Computed values

Ag₂GaAlO₄ (space group R-3m); r²SCAN; net spin moment 0.0 μB per atom
MoTlF₆ (space group Fm-3m); r2SCAN-L; net spin moment 0.1 μB per atom
TiMoN2 (space group P-6m2); r²SCAN (remark: the magnetic order is undecided); net spin moment 0.1 μB per atom
SrCrF₆ (space group C2/m); r2SCAN+U; net spin moment 0.2 μB per atom
CsSi₂₁As₃ (space group Pm); r²SCAN; net spin moment 0.0 μB per atom
VNi₂Rh (space group Pmmn); r²SCAN; net spin moment 0.0 μB per atom
(1 1 0) L10 CoNi surface, film thickness 3.4 Å; GGA-PBEsol; net spin moment 1.3 μB per atom
O'3-NaNiO₂; rVV10; net spin moment 0.2 μB per atom
BaSr₂Ga (space group Cmcm); r²SCAN; net spin moment 0.2 μB per atom
PdNiF₆ (space group R-3); PBEsol+U; net spin moment 0.2 μB per atom [experiment: saturation moment per atom = 0.177 μB (LiSbF6 type, 4.2 K, magnetization vs 1/H)]
Ag₂IBr (space group I-42d); r2SCAN+rVV10; net spin moment 0.0 μB per atom
ThTcAsN (space group P4/nmm); r²SCAN; net spin moment 0.2 μB per atom